Calculated properties

When CaWB3 [P21/m] is calculated with DFT (r2SCAN), the elastic stiffness constant C46 is 13.0 GPa. When MgZr2C [R-3m] is calculated with DFT (r2SCAN), the density of electronic states at εF is 0.36 per eV per atom. We ran r2SCAN+U on BaCo3(P2O7)2 [P21/c] and found that its density-of-states mass of conduction electrons is 26 m_e, its effective density of states in the conduction band at 300 K is 3.3e+21 per cm³, its energy separation to the next conduction band of the same spin is 0.01 eV, its mh is 12 m_e, its effective hole mass for density of states calculations is 7.5 m_e and its Nv at 300 K is 5.1e+20 per cm³. When skutterudite PrFe4As12 is calculated with DFT (r2SCAN), the density of electronic states at εF is 0.33 per eV per atom. We ran r2SCAN+U on BaCuFeCmO5 [P4mm] and found that its ⟨V_Bader⟩(Ba) is 22.2 Å³, its ⟨V_Bader⟩(Cu) is 9.9 Å³, its ⟨V_Bader⟩(Fe) is 8.7 Å³, its ⟨V_Bader⟩(Cm) is 16.0 Å³ and its ⟨V_Bader⟩(O) is 12.5 Å³. We ran DFT (r2SCAN) on LiMg2Al2PTe4 [C2221] and found that its density ρ is 3.73 g/cm3, its energy above the lowest-energy combination of other phases is 90 meV per atom and its E_coh is 3.29 eV per atom. We ran DFT (LDA) on PtVMoS6 [Cm] (under 1 GPa) and found that its calculated electronic band gap is 0.00 eV. We ran DFT (r2SCAN) on ZnGa2Bi2 [P4/mbm] and found that its real relative permittivity (n² − k²) at 633 nm is -33 and its optical dielectric constant (imaginary part, 633 nm) is 17. When MgPt9Al2 [P4/mmm] is calculated with DFT (r2SCAN), the calculated band gap including spin-orbit coupling is 0.00 eV. When Sc4MgAg [P4/mmm] is calculated with DFT (r2SCAN), the real relative permittivity (n² − k²) at 633 nm is -3.6 and the optical dielectric constant (imaginary part, 633 nm) is 19. We ran DFT (r2SCAN) on HfCo4As2 [P42/mnm] and found that its closest Co–As contact distance is 2.33 angstrom and its closest Hf–As contact distance is 2.83 angstrom. When MgAl2SiN4 [I-42m] is calculated with DFT (r2SCAN) (remark: signs depend on the cell's orientation), the piezoelectric constant e14 is -0.51 C/m2 and the piezoelectric constant e36 is -0.83 C/m2. When a neutral Cu vacancy (site 3 of 3) in Ca2Cu4AlGe3 [P-4m2] (30-atom cell) is calculated with HSE12s, the DOS within ~0.4 eV of EF is 0.351 states/eV per atom. We ran hybrid DFT (HSE06) on SrO3 [Aea2] and found that its optical permittivity ε_opt is 2.70, its refr. index is 1.64, its refractive index anisotropy (Δn) is 0.072, its normal-incidence reflectance below the band gap is 0.059 and its electronic polarizability volume is 4.92 Å³ per formula unit. When a-ZrO2-TiO2 (molar ratio 81:19) is calculated with r2SCAN+rVV10 (remark: a learned potential made the glass; this method failed its lab check; its conductivities tend to be low), the Allen–Feldman thermal conductivity κAF at T = 100 K is 0.497 W m⁻¹ K⁻¹, the Allen–Feldman thermal conductivity κAF at T = 150 K is 0.720 W m⁻¹ K⁻¹, the Allen–Feldman thermal conductivity κAF at T = 200 K is 0.879 W m⁻¹ K⁻¹, the Allen–Feldman thermal conductivity κAF at T = 250 K is 0.991 W m⁻¹ K⁻¹, the Allen–Feldman thermal conductivity κAF at T = 400 K is 1.16 W m⁻¹ K⁻¹ and the Allen–Feldman thermal conductivity κAF at T = 500 K is 1.22 W m⁻¹ K⁻¹. When Al-site Eu in a-Al42.86N14.29O42.86 (average over sites) is calculated with hybrid DFT (HSE06) (remark: this method missed its lab check in oxides; a learned potential made the glass; only 3 of 6 sites gave a value), the Et − EV, vertical transition +1 → 0 is 2.10 eV and the unrelaxed charge transition level, energy below E_CBM, +1 → 0 in the +1 geometry is 2.68 eV.